* α-germanium(II) sulfide: r²SCAN+rVV10 cell volume (Z = 4) 168.6 Å³, volume per atom 21.08 Å³
* Cu4Pd5W [P4/mmm]: r²SCAN unit cell volume 136.0 Å³, number of atoms in the cell 10
* Hg3SSe2TeZn [Pm]: PBEsol cell volume V 221.8 Å³, number of atoms in the cell 8
* In2NP [Pmc2_1]: MACE-MPA-0 (machine-learned potential) volume of the unit cell 163.7 Å³, number of formula units Z 2, volume per atom 20.46 Å³
* B6LaY2 [R-3m]: HSE06 conventional cell volume (hexagonal axes, Z = 3) 343.2 Å³, volume per atom 12.71 Å³
* C6H2O2Br4 [P2_1/c]: r²SCAN+rVV10 unit cell volume 443.5 Å³, number of atoms in the cell 28
* SeSn3Te6Zn4 [C2/m]: r²SCAN unit cell volume 746.8 Å³, number of atoms in the cell 28
* Li2GeSe3 [Imm2]: PBEsol cell volume V (12 atoms) 278.1 Å³, volume per atom 23.18 Å³
* Ge2LaLi6 [P-3m1]: r²SCAN+rVV10 unit cell volume 177.4 Å³, number of atoms in the cell 9, volume per atom 19.71 Å³
* BiISr2 [R-3m]: r²SCAN+rVV10 unit-cell volume (hexagonal axes, 12 atoms) 483.2 Å³
* Pb4Se3Te [Cmmm]: GFN1-xTB (tight binding) volume of the conventional unit cell (16 atoms) 432.0 Å³, volume per atom 27.00 Å³
* tetragonal lead titanium oxide [P4mm]: PBEsol (remark: doubtful: it relaxed to a cell whose proportions differ from the given one's by over 8%) unit cell volume (Z = 1) 63.52 Å³
* Mg2ScZn [I4/mmm]: r²SCAN unit cell volume (Z = 4) 321.9 Å³
* Mg3In2S6 [P-3m1]: r²SCAN volume of the unit cell (11 atoms) 240.5 Å³, volume per atom 21.86 Å³
* CuO8P2V [P-1]: r²SCAN+U volume of the unit cell (Z = 1) 132.6 Å³
* AlEr2Ge4Ni2 [Cmce]: PBE unit-cell volume (36 atoms) 613.8 Å³, volume per atom 17.05 Å³